LaPd3Se4 (space group Pm-3n)
functional: DFT (r2SCAN)
total magnetic moment per formula unit: 0.00 μB